Compound; Symmetry; Case; Method; Remark; Result
tetragonal Cd3GeO5; P4/nmm, no. 129; -; HSE06; -; "computed minimum direct band gap 1.95 eV; computed Eg (with SOC) 1.95 eV"
monoclinic K2ErBiSe4; P2/m, no. 10; -; HSE06; 4f levels left out; computed minimum direct band gap 2.58 eV
rhombohedral SrCaSeS; R3m, no. 160; -; HSE06; -; "computed minimum direct band gap 3.85 eV; computed Eg (with SOC) 2.98 eV; computed lowest direct energy gap with spin–orbit effects 3.77 eV"
trigonal C7H10Cl3NO4; P31, no. 144; -; HSE06; -; "computed minimum direct band gap 5.81 eV; computed Eg (with SOC) 5.79 eV"
monoclinic Sr2Ti3O8; C2/m, no. 12; -; HSE06; -; computed minimum direct band gap 3.58 eV
triclinic BOS; P1, no. 1; -; HSE06; -; "computed minimum direct band gap 3.29 eV; computed Eg (with SOC) 2.18 eV"
orthorhombic Cu2CdSnTe2S2; Fmm2, no. 42; -; HSE06; -; computed minimum direct band gap 0.56 eV
trigonal Lu2CBr2; P-3m1, no. 164; -; HSE06; -; "computed minimum direct band gap 1.81 eV; computed Eg (with SOC) 1.52 eV"
orthorhombic CsNdHgTe3; Cmcm, no. 63; -; HSE06; 4f levels left out; "computed minimum direct band gap 1.70 eV; computed Eg (with SOC) 1.47 eV; computed lowest direct energy gap with spin–orbit effects 1.47 eV"
triclinic C9H15NOS; P-1, no. 2; -; HSE06; -; "computed minimum direct band gap 4.69 eV; computed Eg (with SOC) 4.56 eV"
Ba2V2Te2O11; P21/m; on the r2SCAN structure; DD-r²SCANH with spin-orbit coupling; -; computed minimum direct band gap 5.72 eV
monoclinic MgMnI4; C2/m, no. 12; -; HSE06; -; "computed minimum direct band gap 3.65 eV; computed Eg (with SOC) 3.45 eV"
triclinic C13H13Cl2CuN3OS; P-1, no. 2; -; HSE06; -; computed minimum direct band gap 2.29 eV
ErTmO2Se; P21/m; -; HSE06; 4f levels left out; computed minimum direct band gap 3.83 eV
triclinic CaCo2Mn4O12; P1, no. 1; -; HSE06; -; computed minimum direct band gap 3.55 eV
diopside (calcium magnesium metasilicate); -; -; LAK; -; computed minimum direct band gap 6.11 eV